{"formula": "C26H18N4Ni", "sg": "Cmc2_1, #36", "xc": "r2SCAN+rVV10", "remark": "doubtful", "effective mass of electrons [mₑ]": 2.10}
{"formula": "C12H14O4Zn", "sg": "Cc, #9", "xc": "r2SCAN+rVV10 shifted to the HSE06 gap", "n(589 nm) at 38° from the a axis": 1.62, "index of refraction for b-polarized light (589 nm)": 1.68, "refractive index at 589 nm at 39° to the c axis": 1.70}
{"formula": "In11Se16", "sg": "P-4m2, #115", "xc": "r2SCAN+rVV10", "In 5s partial density of states at the Fermi level per eV per In atom": 0.13, "In 5p partial density of states at the Fermi level per eV per In atom": 0.060, "Se 4p partial density of states at the Fermi level per eV per Se atom": 0.080}
{"formula": "Rb3CoAg2H9", "sg": "R-3m, #166", "xc": "r2SCAN", "total solar absorptance of an opaque surface [%]": 83, "luminous transmittance of a 10 nm thick film [%]": 83, "energy width ΔE of the hyperbolic window [eV]": 0.00, "average interband dielectric loss factor ε″ over the 800–2500 nm band": 4.7}
{"formula": "AgIn(Se1−xSx)2 (x = 0.104)", "sg": "I-42d, #122", "case": "randomly mixed alloy", "xc": "HSE06", "theoretical band gap with SOC [eV]": 0.96, "theoretical Eg bowing factor [eV]": 0.01}
{"formula": "AgZn3GaS5", "sg": "P1, #1", "xc": "r2SCAN's bands fitted to HSE06's (with spin-orbit coupling)", "electronic band gap used (HSE06 hybrid functional, spin-orbit effects included) [eV]": 2.90}
{"formula": "BaPdPtBi2", "sg": "P2_1/m, #11", "xc": "r2SCAN+rVV10", "unscreened Drude plasma frequency ħω_p [eV]": 3.83, "smallest principal value of unscreened ħω_p [eV]": 2.53, "lowest plasmon energy [eV]": 10.84, "localised surface plasmon Q factor (−ε1/ε2) for 633 nm light": 0.29, "total solar absorptance of an opaque surface [%]": 45, "luminous transmittance of a 10 nm thick film [%]": 46}
{"formula": "CaMnB2O5", "sg": "P2_1/c, #14", "xc": "r2SCAN+U", "mean Bader effective charge QB of Ca [e]": 1.65, "mean Bader effective charge QB of Mn [e]": 1.57, "mean Bader effective charge QB of B [e]": 2.41, "mean Bader effective charge QB of O [e]": -1.61}
{"formula": "2H-aluminum nitride", "case": "interstitial H complexed with interstitial H (H_{i}–H_{i})", "xc": "r2SCAN", "complex binding energy (positive = bound) for H_{i}• + H_{i}• -> (H_{i}-H_{i})•• [eV]": -0.29, "complex binding energy (positive = bound) for H_{i}′ + H_{i}• -> (H_{i}-H_{i})× [eV]": 1.62, "complex binding energy (positive = bound) for H_{i}′ + H_{i}′ -> (H_{i}-H_{i})′′ [eV]": -0.37}
{"formula": "Sn4Sb2P", "sg": "R-3m, #166", "xc": "r2SCAN+rVV10", "R(450 nm) [%]": 80, "R(550 nm) [%]": 79, "R(633 nm) [%]": 78, "R(650 nm) [%]": 77}
{"formula": "NdPt3B", "sg": "P4mm", "case": "electrons", "xc": "HSE06", "Seebeck coefficient (1e+18 cm⁻³ doping, 600 K) [μV K⁻¹]": 1, "Seebeck coefficient (1e+19 cm⁻³ doping, 600 K) [μV K⁻¹]": 1, "Seebeck coefficient (1e+20 cm⁻³ doping, 600 K) [μV K⁻¹]": 0, "Seebeck coefficient (1e+21 cm⁻³ doping, 600 K) [μV K⁻¹]": -3}
{"formula": "Ba2SeH2", "sg": "I4/mmm, #139", "case": "ε_biax = +1% in the (100) plane, all other strains zero", "xc": "HSE06", "lowest zone-center optical phonon frequency (negative if imaginary) [cm^-1]": 68.47}
{"formula": "AuAsSe", "sg": "Pca2_1, #29", "case": "electron carriers", "xc": "HSE06 with spin–orbit coupling", "Seebeck coefficient (1e+18 cm⁻³ doping, 600 K) [μV K⁻¹]": -502, "Seebeck coefficient (1e+19 cm⁻³ doping, 600 K) [μV K⁻¹]": -311, "Seebeck coefficient (1e+20 cm⁻³ doping, 600 K) [μV K⁻¹]": -136, "Seebeck coefficient (1e+21 cm⁻³ doping, 600 K) [μV K⁻¹]": -52}
{"formula": "La5Y3S8", "sg": "R-3m, #166", "case": "substitutional P impurity at the S site (P_{S}) (next to 3 La and 3 Y), x_P = 6.25%", "xc": "HLE17", "theoretical energy separation between the highest filled and lowest empty states [eV]": 0.000}
{"formula": "Ra2HgO2Br2", "sg": "C2/m, #12", "xc": "r2SCAN+rVV10", "nearest-neighbour Hg–O distance [Å]": 1.99, "nearest-neighbour Ra–O distance [Å]": 2.66, "nearest-neighbour Hg–Br distance [Å]": 3.46}
{"formula": "Nb12PtSn3", "sg": "Pmmm, #47", "case": "neutral Nb vacancy (V_{Nb}) (site 5 of 5), 32-atom cell, chemical potentials of the pure elements", "xc": "r2SCAN+SOC", "formation enthalpy [eV]": 2.27}
{"formula": "Mo5Ge3C", "sg": "P6_3/mcm, #193", "xc": "r2SCAN", "axial strain εa (%) at a volume strain of 1%": 0.31, "Δc/c0 in percent at a ΔV/V0 of 1%": 0.38}
{"formula": "CuAl3P2Se2", "sg": "P-4m2, #115", "case": "Al vacancy (V_{Al}), 2f position, fractional coordinates 0.5, 0.5, 0.26", "xc": "r2SCAN with HSE06 band edges", "remark": "further charges may be stable", "ε(3-/2-) − Ev [eV]": 1.12, "Ec − ε(3-/2-) [eV]": 0.78}
{"formula": "HfNbSn", "sg": "I4mm, #107", "xc": "r2SCAN+SOC", "average volume per atom [A^3/atom]": 20.3}
{"formula": "Sr4Au3Al", "sg": "Pmm2, #25", "xc": "r2SCAN", "nearest-neighbour Au–Al distance [Å]": 2.65, "shortest Au–Au bond length [Å]": 2.92, "nearest-neighbour Sr–Au distance [Å]": 3.22}
{"formula": "Ag3Te2", "sg": "Ibam, #72", "xc": "r2SCAN", "density of electronic states at εF [per eV per atom]": 0.43}
{"formula": "TaPdPt", "sg": "Ama2, #40", "xc": "r2SCAN", "unscreened Drude plasma frequency ħω_p [eV]": 4.18, "smallest principal value of unscreened ħω_p [eV]": 4.10, "lowest plasmon energy [eV]": 11.85, "total solar absorptance of an opaque surface [%]": 52, "luminous transmittance of a 10 nm thick film [%]": 21, "energy width ΔE of the hyperbolic window [eV]": 0.00}
{"formula": "Cd7Se6Te", "sg": "R3m, #160", "case": "substitutional Cu impurity at the Cd site (Cu_{Cd}) (site 5 of 7), substituted fraction x = 1/21", "xc": "r2SCAN+D3(BJ)-ATM", "remark": "doubtful", "total spin magnetic moment of the cell [μB]": 0.498, "largest on-site spin moment [μB]": 0.121}
{"formula": "Sc2In4O9", "sg": "P-3c1, #165", "case": "interstitial H (H_{i})", "xc": "r2SCAN with HSE06 band edges", "remark": "further charges may be stable", "ε(-/+) − Ev [eV]": 3.95, "Ec − ε(-/+) [eV]": 0.06}